DFT results

crystal, symmetry, case, experimental value, theory, remark, result
ZrWMoO8, P3m1, -, -, r²SCAN+rVV10, -, ρ_calc 4.96 g/cm^3
a-Ge24Se63S7Te6, -, -, -, r²SCAN+rVV10, a learned potential made the glass, volumetric mass density 4.101 g/cm^3; Young's modulus (Y) 14.027 GPa; mean coordination 2.490; mean bond length 2.380 angstrom; formation energy per atom -0.138 eV/atom
YAs, F-43m, -, "YAs (Fm-3m): cohesive energy 1043 kJ/mol (heats of formation); YAs (cubic, Fm-3m): density 5.59 g/cm³", r²SCAN, -, ρ_calc 4.05 g/cm^3; atomisation energy per atom 4.76 eV/atom
NaLi3ZrSe2S2, Cmm2, -, -, r²SCAN, -, ρ_calc 2.537 g/cm^3; mean nearest-neighbour (NN) spacing 2.513 angstrom; unit-cell edge length a 8.698 angstrom; unit-cell parameter b 8.721 angstrom; c-axis length 6.162 angstrom; average nearest-neighbor distance at the 4-coordinate Li site 2.604 angstrom
Cu7Ni4Ti2VO14, C2/m, -, -, r²SCAN, -, ρ_calc 5.71 g/cm^3; energy relative to the most stable decomposition products 22 meV/atom; atomisation energy per atom 5.11 eV/atom
Fe7Ga, I4/mmm, -, -, r²SCAN, -, ρ_calc 8.05 g/cm^3
La3ThSi8, P-4m2, -, -, r²SCAN, -, ρ_calc 5.63 g/cm^3; energy relative to the most stable decomposition products 14 meV/atom; atomisation energy per atom 5.26 eV/atom; DOS at the Fermi level 0.51 per eV per atom
CsAgSe, Cmcm, -, -, r²SCAN+rVV10, -, ρ_calc 5.07 g/cm^3; energy relative to the most stable decomposition products 5 meV/atom; atomisation energy per atom 3.01 eV/atom
Y2HfO5, Cmcm, -, -, r²SCAN, -, ρ_calc 5.84 g/cm^3; energy relative to the most stable decomposition products 50 meV/atom; atomisation energy per atom 7.43 eV/atom
ScIn6S8, Fm-3m, -, -, r²SCAN, -, ρ_calc 4.86 g/cm^3; energy relative to the most stable decomposition products 117 meV/atom; atomisation energy per atom 3.64 eV/atom; DOS at the Fermi level 0.35 per eV per atom
bcc Na, -, spin polarization neglected, "Na (bcc, Im-3m): density 0.97 g/cm³, cohesive energy 1.13 eV per atom", r²SCAN, -, ρ_calc 1.01 g/cm^3; atomisation energy per atom 1.08 eV/atom; DOS at the Fermi level 0.448 per eV per atom
Cu2Hg2SiSe5, P21212, no spin, -, r²SCAN+rVV10, -, ρ_calc 6.78 g/cm^3; atomisation energy per atom 3.12 eV/atom
ordered Mg0.5Zn0.5O, Pmmn, -, -, r²SCAN, -, ρ_calc 5.310 g/cm^3; mean nearest-neighbour (NN) spacing 2.100 angstrom; unit-cell edge length a 3.003 angstrom; unit-cell parameter b 4.232 angstrom; c-axis length 5.988 angstrom; average nearest-neighbor distance at the 6-coordinate Zn site 2.136 angstrom
Fe7Zn, I4/mmm, -, -, r²SCAN, -, ρ_calc 7.97 g/cm^3
Ni4Pd3Cu, R-3m, -, -, r²SCAN, -, ρ_calc 10.15 g/cm^3; energy relative to the most stable decomposition products 88 meV/atom; atomisation energy per atom 4.30 eV/atom; DOS at the Fermi level 0.71 per eV per atom
MnIn, P4/mmm, -, -, r²SCAN, -, ρ_calc 7.71 g/cm^3; energy relative to the most stable decomposition products 18 meV/atom; atomisation energy per atom 2.84 eV/atom; DOS at the Fermi level 0.62 per eV per atom
CaCoP2O7, P-1, -, -, r²SCAN+U, -, ρ_calc 3.64 g/cm^3
Cu3ZnTe4, I-42m, -, -, r²SCAN+rVV10, -, ρ_calc 6.28 g/cm^3; energy relative to the most stable decomposition products 49 meV/atom; atomisation energy per atom 3.15 eV/atom; DOS at the Fermi level 0.62 per eV per atom
amorphous Ta50Hf28Al22 oxide, -, -, -, r²SCAN+rVV10, a learned potential made the glass, density d 7.49 g/cm^3
MnFeAl, I4mm, -, -, r²SCAN, -, ρ_calc 5.74 g/cm^3
Cu2Ta3S6, P63/mmc, -, -, r²SCAN, -, ρ_calc 7.52 g/cm^3; energy relative to the most stable decomposition products -15 meV/atom; atomisation energy per atom 5.53 eV/atom; DOS at the Fermi level 0.26 per eV per atom
Li16Cu32GaGe3Si12, Im-3m, -, -, GGA-PBEsol, -, ρ_calc 6.18 g/cm^3; energy relative to the most stable decomposition products 11 meV/atom; DOS at the Fermi level 0.25 per eV per atom
FeNb2S6, C2/m, -, -, r²SCAN+rVV10, -, ρ_calc 4.17 g/cm^3
amorphous Al74Si18Ba8 oxynitride with 34% N, -, -, -, r²SCAN+rVV10, a learned potential made the glass, density d 3.28 g/cm^3
C15 ZrMo2, Fd-3m, -, "density 8605 kg/m³ (C15 Laves, polycrystal, theoretical density from lattice constant, XRD)", r²SCAN, -, ρ_calc 8.60 g/cm^3; energy relative to the most stable decomposition products -107 meV/atom; atomisation energy per atom 5.77 eV/atom; DOS at the Fermi level 0.50 per eV per atom
ScMg2Ir2, I4/mmm, -, -, r²SCAN, -, ρ_calc 9.60 g/cm^3; energy relative to the most stable decomposition products 15 meV/atom; atomisation energy per atom 5.00 eV/atom; DOS at the Fermi level 0.33 per eV per atom
Ca2Sc4Sb3O2, I4/mmm, -, -, r²SCAN, -, ρ_calc 4.65 g/cm^3
SrCuAsF7, P-1, -, -, r²SCAN+rVV10, -, ρ_calc 4.26 g/cm^3; energy relative to the most stable decomposition products 35 meV/atom; atomisation energy per atom 4.27 eV/atom
Ti3Mn2CuO, Fd-3m, -, -, r²SCAN, -, ρ_calc 6.04 g/cm^3; atomisation energy per atom 4.78 eV/atom; DOS at the Fermi level 0.69 per eV per atom
amorphous Si62Ca22Al16 oxynitride with 59% N, -, -, -, r²SCAN+rVV10, a learned potential made the glass, volumetric mass density 2.936 g/cm^3; Young's modulus (Y) 139.386 GPa; average number of nearest neighbors per cation 4.487; mean bond length 1.953 angstrom; formation energy per atom -1.978 eV/atom
Zn2Al2SnAs4Se, I-4m2, -, -, r²SCAN, -, ρ_calc 4.73 g/cm^3; energy relative to the most stable decomposition products 72 meV/atom; atomisation energy per atom 3.19 eV/atom
orthorhombic ZnSnN2, Pna21, -, -, r²SCAN, -, ρ_calc 6.54 g/cm^3; energy relative to the most stable decomposition products -71 meV/atom; atomisation energy per atom 3.67 eV/atom